First-principles data

We ran r2SCAN meta-GGA on Ca3Mg6Si5 (P4mm) and found that its magnetic moment is 0.00 μB/atom.
We ran r2SCAN meta-GGA on Ta₂VO₆ (P4₂/mnm) and found that its magnetic moment is 0.00 μB/atom.